Simulation summary

When tetragonal CoMnPt (space group I4mm, No. 107) is calculated with GGA-PBEsol, the cell volume is 75.56 Å³ and the number of atoms in the cell is 6. When FePTe (space group P21/c) is calculated with PET-OMat-S (machine-learned potential), the unit-cell volume (12 atoms) is 200.7 Å³ and the volume per atom is 16.72 Å³. When monoclinic B$_{2}$Be$_{2}$O$_{5}$ (space group C2/c, No. 15) is calculated with r²SCAN, the unit cell volume is 340.2 Å³ and the number of atoms in the cell is 36. We ran r²SCAN on tetragonal CrN$_{3}$Th (space group P4mm, No. 99) and found that its unit-cell volume is 62.00 Å³, its number of atoms in the cell is 5 and its volume per atom is 12.40 Å³. We ran r²SCAN on Zr2FeGaC (space group P4/mmm) (remark: not the ground state) and found that its conventional cell volume is 79.02 Å³ and its number of atoms in the cell is 5. We ran r²SCAN on Zr2MnCu (space group I4/mmm) and found that its unit-cell volume is 132.8 Å³, its number of formula units Z is 2 and its volume per atom is 16.60 Å³. We ran r2SCAN+rVV10+SOC on monoclinic Br$_{4}$GePb (space group C2/m, No. 12) and found that its unit cell volume is 384.8 Å³ and its number of formula units Z is 2. We ran DFT-LDA on tetragonal NaO$_{2}$Rb$_{5}$Te (space group P4/mmm, No. 123) and found that its unit cell volume is 295.3 Å³, its number of formula units Z is 1 and its volume per atom is 32.81 Å³. We ran DFT-LDA on monoclinic AlAs$_{2}$Ga$_{5}$PSb$_{3}$ (space group Pm, No. 6) and found that its volume of the unit cell (Z = 1) is 293.8 Å³. When orthorhombic GeH$_{2}$O$_{6}$V$_{2}$ (space group Pnma, No. 62) is calculated with r2SCAN+U, the unit cell volume is 428.1 Å³ and the number of atoms in the cell is 44. We ran r²SCAN on cubic GeLi$_{4}$ (space group P2$_{1}$3, No. 198) and found that its conventional cell volume (Z = 4) is 323.6 Å³. We ran EAM (force field) on tetragonal CoCuPt (space group P4/nmm, No. 129) and found that its conventional cell volume (6 atoms) is 73.35 Å³ and its volume per atom is 12.23 Å³.